Calculated properties

a learned potential, harmonic, on a structure that the potential relaxed and DFT didn't run on TlLaO₃ in #148 finished: lowest optical phonon at Γ (negative if imaginary) by a learned potential = 89 cm⁻¹, highest phonon at Γ without the LO shift by a learned potential = 553 cm⁻¹, lowest phonon among the waves that double the cell (negative if imaginary) by a learned potential = 25 cm⁻¹, most imaginary phonon (negative, or 0 if there is none) by a learned potential = 0 cm⁻¹, top of the phonon spectrum by a learned potential = 573 cm⁻¹, mean phonon frequency by a learned potential = 256 cm⁻¹